## Cd5ZnSeS3Te2 (Cm), -1% biaxial strain in the (010) plane
DFT-r2SCAN results
lowest zone-center optical phonon frequency (negative if imaginary): 32.38 cm-1

## Bi4Pd4Hf3 (I-42m)
DFT-r2SCAN results
K0: 103 GPa

## ordered TaSe0.75S1.25 (P3m1)
HSE06+D3(BJ) results
remark: without LO-TO splitting
highest Γ-point phonon frequency: 385 cm-1

## RhAs2 (P21/c)
DFT-r2SCAN results
average Rh vibrational frequency ωav: 200 cm-1
average As vibrational frequency ωav: 203 cm-1

## Co5PdPt2 (I4/mmm)
DFT-r2SCAN results
cell volume per atom: 12.7 Å3/atom

## MnIn2Se2S2 (C2)
r2SCAN+rVV10 results
DOS effective mass md* of the conduction band: 0.25 m0
conduction-band effective DOS at 300 K: 3.2e+18 per cm³
gap to the next-higher conduction band in the same spin channel: 0.78 eV
mh: 1.7 m0
mdh*: 2.6 m0
valence band effective density of states Nv at 300 K: 1e+20 per cm³

## BiAlAu6 (P4/mmm)
DFT-HSE06 results
computed band gap Eg: 0.00 eV

## SnTl2ZnAs4 (I-42m)
PET-OMat-S (machine-learned potential) results
cell volume per atom: 29.1 Å3/atom